r2SCAN meta-GGA run on lanthanum hafnium niobium oxide (LaHf2NbO8) in I-4 finished: cell volume = 297.2 Å³, number of formula units Z = 2
DFT (PBEsol) run on Mg2Hg2S3Se in R-3m finished: volume of the conventional unit cell (hexagonal axes) = 471.8 Å³, number of formula units Z = 3